First-principles data

Formula, Space group, System, Functional, Remark, Result
Cr2 O6 Re1, P42/mnm, -, r2SCAN+U and HSE06, -, highest polar longitudinal frequency 791 cm-1
MgGeO3(11-1) (C2/c) deposited on Cu2MgSiSe4(010) (Pmn21), -, -, r2SCAN+rVV10 with HSE06 band edges, -, valence offset (film less substrate) -3.03 eV; conduction offset (film less substrate) -0.560 eV
amorphous Si0.56Mg0.44O0.73N0.55, -, -, r2SCAN+rVV10, a learned potential made the glass, density 2.882 g/cm³; Young's modulus 147 GPa; mean coordination of the cations 4.31; mean bond length 1.875 Å; formation energy -2.17 eV/atom
NiV2O6, P-1, "(110) surface, ending in O over half a plane of O, O, V and V2O2", r2SCAN+U, -, filled surface states above valence top 0.26 eV; tensile surface stress averaged over directions 1.3 N/m
F2 I1 Na3, P-3m1, -, PBEsol, doubtful, static permittivity 10
NdLuO3, Pnma, -, HSE06, 4f levels left out, computed least direct gap 6.16 eV
Ag1 F3 Pb1, Pnma, -, r2SCAN+rVV10, -, net moment 0.0 μB per atom
Ba1 Ca2 Zn1, P4mm, -, r2SCAN, -, interband ε2 (0.5 eV) 53; interband ε2 (0.75 eV) 46; interband ε2 (1 eV) 33; interband ε2 (1.25 eV) 26; interband ε2 (1.5 eV) 17; interband ε2 (2 eV) 7.6
Ba3 Ir1 O6 Sr1(10-11) surface, R-3c, "terminated by Ba over O, from the bulk band edges", r2SCAN, -, surface electron affinity 2.7 eV
Ni1 Pt6 Rh5, Immm, -, r2SCAN, -, energy of formation 0.0 eV per atom
Cr(110)/orthorhombic perovskite-structured CaTiO3(100), -, -, r2SCAN+rVV10, -, spacing 1.48 Å
Mn4Ir2GaSi, P-4m2, -, r2SCAN, -, mean interband ε2 from 800 to 2500 nm 25